DFT results

## Mg6YCa (Amm2)
DFT (r2SCAN) results
E_hull: 38 meV/atom
cohesive energy: 2.12 eV atom⁻¹
density of states at the Fermi energy: 0.66 per eV per atom
band-structure Sommerfeld coefficient γ_band: 12.48 mJ/(mol K²)
crystal density: 2.20 g/cm^3

## Ti3SnO (Cmcm)
PBEsol+DMFT results
coefficient of the T-linear term in the electronic heat capacity: 11.525 mJ/(mol K²)

## FeYSi (Pnma)
DFT (r2SCAN) results
E_hull: 79 meV/atom
cohesive energy: 5.01 eV atom⁻¹
density of states at the Fermi energy: 0.39 per eV per atom
band-structure Sommerfeld coefficient γ_band: 2.76 mJ/(mol K²)
crystal density: 5.31 g/cm^3

## Y2PdPt3Ge4 (P-4m2)
DFT (r2SCAN) results
E_hull: 4 meV/atom
cohesive energy: 5.42 eV atom⁻¹
density of states at the Fermi energy: 0.49 per eV per atom
band-structure Sommerfeld coefficient γ_band: 11.4 mJ/(mol K²)
crystal density: 10.47 g/cm^3
SOC-corrected formation energy: -0.915 eV atom⁻¹